{"formula": "Y3Pd2", "sg": "P4/mbm, tetragonal", "xc": "MEAM (force field)", "cell volume (10 atoms) [Å³]": 233.0, "volume per atom [Å³]": 23.30}
{"formula": "MgTaN2", "sg": "Ama2", "xc": "r2SCAN meta-GGA", "cell volume (Z = 24) [Å³]": 980.2}
{"formula": "Cu4PdO8", "sg": "F-43m, cubic", "xc": "MACE-MPA-0 (machine-learned potential)", "cell volume [Å³]": 597.7, "number of formula units Z": 4}
{"formula": "Ba2Zn2Sb2O", "sg": "P63/mmc, hexagonal", "xc": "r2SCAN meta-GGA", "cell volume [Å³]": 371.4, "number of formula units Z": 2}
{"formula": "RhPt3Pd2", "sg": "P4/mmm, tetragonal", "xc": "MACE-MPA-0 (machine-learned potential)", "cell volume (6 atoms) [Å³]": 91.59, "volume per atom [Å³]": 15.27}
{"formula": "silicon(II) sulfide", "sg": "C2/c, monoclinic", "xc": "r2SCAN+rVV10", "cell volume [Å³]": 346.4, "number of atoms in the cell": 16, "volume per atom [Å³]": 21.65}
{"formula": "cubic perovskite BaMoO3", "sg": "Pm-3m, cubic", "xc": "DFT (PBE)", "cell volume (5 atoms) [Å³]": 67.24}
{"formula": "RbLi4Br5", "sg": "I-4, tetragonal", "xc": "r2SCAN meta-GGA", "cell volume [Å³]": 579.0, "number of formula units Z": 2}
{"formula": "Sn6S3SeTe2", "sg": "C2/m, monoclinic", "xc": "DFT (PBEsol)", "cell volume (24 atoms) [Å³]": 633.7}
{"formula": "GaAl2BN4", "sg": "Pm, monoclinic", "xc": "PET-MAD-S 1.6 (machine-learned potential)", "cell volume [Å³]": 75.36, "number of formula units Z": 1}
{"formula": "gallium orthotantalate", "sg": "Cmc21, orthorhombic", "xc": "revPBE", "cell volume [Å³]": 317.6, "number of formula units Z": 4}
{"formula": "Li4Ca2O(BO3)2", "sg": "C2/m, monoclinic", "xc": "r2SCAN meta-GGA", "cell volume [Å³]": 321.3, "number of formula units Z": 2}
{"formula": "In6NP5", "sg": "Pmm2", "xc": "DFT-LDA", "cell volume (12 atoms) [Å³]": 276.4}
{"formula": "Pd7Li3", "sg": "C2/m, monoclinic", "xc": "DFT (PBEsol)", "cell volume (Z = 2) [Å³]": 277.1}
{"formula": "Co3Ga3Ge", "sg": "R-3m, rhombohedral", "xc": "OFR2", "cell volume (hexagonal axes) [Å³]": 269.4, "number of formula units Z": 3, "volume per atom [Å³]": 12.83}
{"formula": "Nb5Te4", "sg": "I4/m, tetragonal", "xc": "DFT (PBEsol)", "cell volume [Å³]": 383.0, "number of atoms in the cell": 18, "volume per atom [Å³]": 21.28}